crystal & symmetry & system & functional & frequency below which heat is carried (50%) [cm-1] & frequency below which heat is carried (90%) [cm-1] \\
\hline
ε-indium monoselenide & - & at 600 K & r²SCAN+rVV10 & 39 & 74 \\
tantalum ruthenium arsenide TaRuAs & #216 & at 600 K & r²SCAN & 83 & 172 \\
Hf$_2$N$_2$S & #194 & at 300 K & r²SCAN & 81 & 181 \\
calcium magnesium indium sulfide CaMgIn$_4$S$_8$ & #160 & at 600 K & r²SCAN & 29 & 110 \\
magnesium tantalate & #60 & at 300 K & r²SCAN & 58 & 178 \\
barium hafnium vanadium oxide Ba$_3$Hf$_2$VO$_9$ & #12 & at 600 K & r²SCAN+U & 73 & 276 \\
europium hydride chloride & #129 & at 600 K & r²SCAN & 57 & 112 \\
lanthanum indium sulfide La$_3$In$_5$S$_{12}$ & #230 & at 600 K & r²SCAN+rVV10 & 28 & 77 \\
K$_2$Zn$_2$Be$_2$Si$_3$O$_{11}$ & #74 & at 300 K & r²SCAN & 54 & 278 \\
Zn2GeSiAs4 & I-42m & at 600 K & r²SCAN & 50 & 108 \\
Sr2ZnGe2O7 & P-421m & at 300 K & r²SCAN & 48 & 365 \\
Li$_4$Al$_3$Ge$_3$O$_{12}$I & #218 & at 300 K & r²SCAN & 36 & 121 \\